DFT results

## Cs3GeSe3 (C2/c, No. 15)
r2SCAN+rVV10 results
Cs 5p PDOS per atom integrated over occupied states: 6.0
occupied Cs 5p band center relative to the valence band maximum: -8.25 eV
Ge 4s PDOS per atom integrated over occupied states: 1.3
occupied Ge 4s band center relative to the valence band maximum: -8.61 eV
Ge 4p PDOS per atom integrated over occupied states: 2.3
Se 4p PDOS per atom integrated over occupied states: 5.0

## NiWTi2 (P4/mmm, No. 123)
DFT-r2SCAN results
lattice parameter a: 3.113 Å
lattice parameter c: 6.066 Å
crystallographic density Dx: 9.555 g/cm³
nearest-neighbor distance averaged over all atoms: 2.666 Å
shortest interatomic distance d_min: 2.659 Å

## GaBe2CuS4 (I-42m, No. 121), n-type conduction
r2SCAN+SOC results
absolute Seebeck coefficient S(T = 300 K) at doping level N = 1e+18 cm⁻³: -429 uV/K
absolute Seebeck coefficient S(T = 300 K) at doping level N = 1e+19 cm⁻³: -241 uV/K
absolute Seebeck coefficient S(T = 300 K) at doping level N = 1e+20 cm⁻³: -111 uV/K
absolute Seebeck coefficient S(T = 300 K) at doping level N = 1e+21 cm⁻³: -50 uV/K

## chalcopyrite BeSiP2
DFT-HSE06 results
V/N: 16.6 Å³/atom

## HfZnTeO6 (P-31c, No. 163)
DFT-r2SCAN results
incompressibility: 137 GPa

## CuOsO4 (P2/c)
DFT-r2SCAN results
magnitude of the spin contribution to the copper magnetic moment in the presence of SOC: 0.27 Bohr magnetons
magnitude of the spin contribution to the osmium magnetic moment in the presence of SOC: 0.46 Bohr magnetons
total spin mag. moment incl. SO coupling: 0.78 μB per formula unit

## CdMgS2 (R3m, No. 160)
HSE06+D3 results
computed energy gap: 3.07 eV

## Zn4SeS3 (P-43m, No. 215)
DFT-r2SCAN results
peak center of the strongest Raman line: 212 1/cm
area fraction of the most intense Raman line in per cent: 44
scattering efficiency of the strongest Raman-active phonon: 25 ×10⁻⁹ per cm per sr
sum of the scattering efficiencies of all Raman lines: 57 ×10⁻⁹ per cm per sr
mean ε∞: 5.66